{"compound": "orthorhombic CuMgAs", "space_group": "Pnma", "method": "r2SCAN meta-GGA", "volume of the unit cell [Å³]": 390.7, "number of atoms in the cell": 24}
{"compound": "rhombohedral HfSc4N4", "space_group": "R-3m", "method": "r2SCAN meta-GGA", "unit-cell volume (hexagonal axes) [Å³]": 349.1, "number of formula units Z": 3}
{"compound": "Ba8Bi4OH2", "space_group": "I4/mmm", "method": "MACE-MPA-0 (machine-learned potential)", "unit cell volume (30 atoms) [Å³]": 1095}
{"compound": "LaO(OH)", "space_group": "Pmn21", "method": "r2SCAN+D4", "unit cell volume (Z = 2) [Å³]": 105.0, "volume per atom [Å³]": 13.13}
{"compound": "hexagonal CdNaP", "space_group": "P-6m2", "method": "DFT-LDA", "cell volume [Å³]": 67.51, "number of atoms in the cell": 3, "volume per atom [Å³]": 22.50}
{"compound": "L21 InAg2Y", "method": "DFT-LDA", "volume of the unit cell (16 atoms) [Å³]": 313.5, "volume per atom [Å³]": 19.59}
{"compound": "cubic Rh4Cu3LaO12", "space_group": "Im-3", "method": "r2SCAN meta-GGA", "unit cell volume (Z = 2) [Å³]": 413.2}
{"compound": "rhombohedral HgCd4STe4", "space_group": "R3m", "method": "DFT (PBEsol)", "volume of the unit cell (hexagonal axes) [Å³]": 967.0, "number of formula units Z": 3}
{"compound": "monoclinic AlHSe", "space_group": "P21/m", "method": "r2SCAN+rVV10", "cell volume [Å³]": 208.1, "number of atoms in the cell": 12, "volume per atom [Å³]": 17.34}
{"compound": "orthorhombic Pt3P2", "space_group": "Pccn", "method": "r2SCAN meta-GGA", "volume of the unit cell (20 atoms) [Å³]": 324.8, "volume per atom [Å³]": 16.24}
{"compound": "orthorhombic WAsSe", "space_group": "Amm2", "method": "r2SCAN meta-GGA", "unit cell volume [Å³]": 487.4, "number of formula units Z": 8, "volume per atom [Å³]": 20.31}
{"compound": "orthorhombic TaTi3", "space_group": "Imm2", "method": "DFT (PBEsol)", "volume of the unit cell (8 atoms) [Å³]": 135.7, "volume per atom [Å³]": 16.96}
{"compound": "trigonal Sn4S3SeTe4", "space_group": "P3m1", "method": "PBE+D3(BJ)", "volume of the unit cell [Å³]": 319.2, "number of formula units Z": 1}
{"compound": "Nb3Co2NiSi3", "space_group": "P3m1", "method": "r2SCAN meta-GGA", "unit cell volume (9 atoms) [Å³]": 135.7}
{"compound": "monoclinic AlB3P3As", "space_group": "Pm", "method": "DFT-LDA", "cell volume V (8 atoms) [Å³]": 111.0}
{"compound": "orthorhombic Ru5FeZr6", "space_group": "Immm", "method": "r2SCAN meta-GGA", "cell volume (24 atoms) [Å³]": 411.6}